First-principles data

TiFeRuSn (space group F-43m), at T = 600 K by DFT-r2SCAN => median mean free path of heat carriers 20 nm, v_median of heat-carrying phonons 2.9 km s⁻¹, median relaxation time τ of the heat carriers 6.3 ps
GeSnSTe (space group C2/m) by SevenNet-l3i5 (machine-learned potential) (remark: without LO-TO splitting) => highest phonon wavenumber at q = 0 (without LO–TO splitting) 176 cm-1
La4Ge3 (space group I-43d), neutral H interstitial, 28-atom cell by r2SCAN+SOC (remark: doubtful) => electronic DOS in a window of about ±0.4 eV centered on the Fermi energy 0.497 states/eV per atom
hexagonal ZnIn2S4 (space group P-3m1), at T = 300 K by r2SCAN+rVV10 => phononic part of the thermal conductivity 4.0 W/m·K, kL (no isotope scattering) 4.1 W/m·K, lattice thermal conductivity including grain-boundary scattering (100 nm grains) 2.8 W/m·K, phonon thermal diffusivity 2.4 mm²/s, volumetric heat capacity at constant volume 1.64 MJ/(m³ K), heat-capacity-weighted anharmonic phonon linewidth as a percentage of frequency 6.5